DFT results

Crystal, Space group, Case, Functional, Remark, Result
Pd2PtBi, Pmma, -, r2SCAN, -, states at the Fermi level 0.39 per eV per atom
VPt on H-terminated diamond(110), -, -, r²SCAN with HSE06 band edges, this method failed its lab check, electron barrier 4.85 eV; hole barrier 0.45 eV
RbSnF3, Pmmn, -, r²SCAN+rVV10 shifted to the HSE06 gap, -, refractive index at 589 nm (along a) 1.71; refractive index at 589 nm (along b) 1.72; refractive index at 589 nm (along c) 1.61
YSc3Al2N6, P2/m, -, r²SCAN+SOC, -, hole mass (harmonic mean over directions) 0.351 m_e
Hf2ZrO, Cc, "+1% biaxial strain in the (001) plane, other dimensions held", HISS, -, "density of states within about 0.2 eV of the Fermi level 0.205 states/eV per atom; energy relative to the unstrained cell 4.092 meV/atom; mean in-plane stress, positive in tension 3.671 GPa"
GaAl5SbAs5, Pmm2, +1.5% shear strain between [100] and [010], HSE06, -, theoretical smallest direct gap 1.642 eV; hole mass (harmonic mean over directions) 0.287 m_e; energy relative to the unstrained cell 0.482 meV/atom; shear stress 0.453 GPa
EuMgRuH6, F-43m, europium-151 Mössbauer spectra, r2SCAN, -, isomer shift against EuF3 (Eu) -9.2 mm/s; quadrupole coupling (Eu) 0.00 mm/s
NiAuSe2, P63/mmc, -, r2SCAN, -, interband ε2 (3 eV) 9.3; interband ε2 (5 eV) 7.2
orthorhombic ThS2(100) with a cubic Si(100) overlayer, -, -, r²SCAN+rVV10, -, work of separation 1.12 J/m²; shortest distance across 2.19 Å
Li5InO4, C2/m, -, HSE06, -, theoretical band gap 3.30 eV
Sc5SiSe5, C2/m, -, r2SCAN, -, bulk modulus 73 GPa
Ni4CuAl5, P4/mmm, -, HSE12, -, theoretical band gap 0.00 eV